First-principles data

[HSE06] B in place of Si at the interface of Er3Si5(0001) on Si(111), 1.3×10¹⁴ per cm² (remark: another sort of site lies lower; a coarse k-mesh; an idealized interface; the same calculation in r2SCAN failed its lab check): shift of the electron barrier (doped less clean) = 0.59 eV
[r2SCAN] Si→B substitution at the NiSi(001)/Si(001) junction interface, areal density 1.12 × 10¹⁴ cm⁻² (remark: another sort of site lies lower; an idealized interface; this method failed its lab check): shift of the electron barrier (doped less clean) = 0.01 eV
[r2SCAN] La in place of Co at the interface of CoSi2(110) on Si(110), 1.59×10¹⁴ per cm² (remark: another sort of site lies lower; a lone dopant may differ; an idealized interface; this method failed its lab check): shift of the electron barrier (doped less clean) = -0.07 eV
[r2SCAN] Sn in place of Ge or Si at the interface of CoSi2(001) on Si0.5Ge0.5(001), 1.62×10¹⁴ per cm² (remark: an idealized interface; this method failed its lab check): shift of the electron barrier (doped less clean) = 0.00 eV
[r2SCAN] H as an interstitial at the interface of TiN(111) on Si(111), 1.95×10¹⁴ per cm² (remark: another sort of site lies lower; an idealized interface; this method failed its lab check): shift of the electron barrier (doped less clean) = 0.08 eV